Compound, Space group, Functional, Interlayer distance in the bulk crystal [Å], min. interlayer contact length [Å]
ErSCl, Pmmn, r2SCAN+rVV10, 7.42, 3.69